niobium pentabromide (NbBr₅) (space group P1̄, No. 2) / revPBE+D3 / conventional cell volume (12 atoms): 360.8 Å³ / volume per atom: 30.07 Å³
ScAl3N4 (space group R3m) / r2SCAN / conventional cell volume (hexagonal axes, 24 atoms): 273.3 Å³
Ga₃AlO₆ (space group R3, No. 146) / LDA / conventional cell volume (hexagonal axes): 275.3 Å³ / number of formula units Z: 3
Mg₄GaIn₅ (space group P4/mmm, No. 123) / PBEsol / cell volume V: 222.5 Å³ / number of formula units Z: 1 / volume per atom: 22.25 Å³
WMoSeTe3 (space group P3m1) / SCAN+rVV10 / conventional cell volume: 288.1 Å³ / number of formula units Z: 2
RbK₂Ag₃Sb₂ (space group R3̄m, No. 166) / r²SCAN-L / unit-cell volume (hexagonal axes, Z = 3): 763.2 Å³ / volume per atom: 31.80 Å³
PbVCO (space group P3m1, No. 156) / MACE-MPA-0 (machine-learned potential) / volume of the conventional unit cell: 73.16 Å³ / number of formula units Z: 1
Mn₅GeSi₂ (space group Cmcm, No. 63) / r2SCAN / volume of the unit cell: 417.6 Å³ / number of formula units Z: 4
SnSi2Ge3 (space group P3m1) / PET-OMAD-S (machine-learned potential) / unit-cell volume (6 atoms): 141.6 Å³
Ba₄TiIr₃O₁₂ (space group R3̄m, No. 166) / r2SCAN / cell volume (hexagonal axes, Z = 3): 813.0 Å³
Fe₇Ge₄ (space group P6̄m2, No. 187) / r2SCAN / cell volume V: 144.2 Å³ / number of formula units Z: 1
B2 ruthenium aluminide (space group Pm3̄m, No. 221) / r2SCAN / volume of the conventional unit cell (2 atoms): 26.53 Å³ / volume per atom: 13.27 Å³
Cu₅Co₃ (space group Im3̄m, No. 229) / PBEsol / unit-cell volume (Z = 2): 175.8 Å³
pyrite-type PtSb2 (space group Pa-3) / PBEsol / unit cell volume (Z = 4): 269.5 Å³ / volume per atom: 22.46 Å³
Li₂Pd₃Ge (space group P3̄m1, No. 164) / r2SCAN / unit cell volume (Z = 1): 80.34 Å³
cadmoselite (cadmium selenide) / PBEsol / unit-cell volume (4 atoms): 113.0 Å³ / volume per atom: 28.25 Å³
Ca₃La₂Pt₂ (space group C2/m, No. 12) / r2SCAN / volume of the conventional unit cell (Z = 2): 434.6 Å³
Zr₄CoAu (space group I422, No. 97) / MACE-MPA-0 (machine-learned potential) / volume of the conventional unit cell: 240.5 Å³ / number of formula units Z: 2
TaPd (space group Pmma) / LDA / conventional cell volume: 61.74 Å³ / number of formula units Z: 2 / volume per atom: 15.43 Å³
Sr4IBr7 (space group Cm) / r2SCAN / unit cell volume: 945.0 Å³ / number of formula units Z: 2
Pt₃Ag₂Cu₂ (space group C2/m, No. 12) / EAM (force field) / unit cell volume: 197.7 Å³ / number of formula units Z: 2
MgCoSb (space group F4̄3m, No. 216) / r²SCAN-L / unit cell volume (12 atoms): 216.8 Å³
Cs₃Zn₄Sb₅O₁₈ (space group C2, No. 5) / r²SCAN+rVV10 / cell volume V (60 atoms): 1057 Å³ / volume per atom: 17.62 Å³
ε-Ag₃Sn (space group Pmmn, No. 59) / PBEsol / cell volume: 145.3 Å³ / number of atoms in the cell: 8
BaZrAs₂O₈ (space group C2/m, No. 12) / PBEsol / unit-cell volume: 386.0 Å³ / number of atoms in the cell: 24
BaLaNi₂Bi₂ (space group P3̄m1, No. 164) / SevenNet-0 (machine-learned potential) / unit-cell volume (6 atoms): 165.7 Å³
In₂CrTeO₈ (space group Cmmm, No. 65) / r2SCAN / unit-cell volume: 282.3 Å³ / number of atoms in the cell: 24 / volume per atom: 11.76 Å³
NaCeP2Se6 (space group P21/c) / PBE0 / volume of the unit cell (40 atoms): 1059 Å³
WO3 (space group P21/c) / r²SCAN+U / volume of the conventional unit cell (32 atoms): 529.9 Å³
CaCu2SiSe2Te2 (space group C2) / PET-MAD-S 1.6 (machine-learned potential) / conventional cell volume (16 atoms): 412.2 Å³ / volume per atom: 25.76 Å³
WMoO6 (space group R3m) / N12 / volume of the conventional unit cell (hexagonal axes): 333.6 Å³ / number of formula units Z: 3
CaScS₂F (space group P4/nmm, No. 129) / r2SCAN / conventional cell volume: 185.2 Å³ / number of atoms in the cell: 10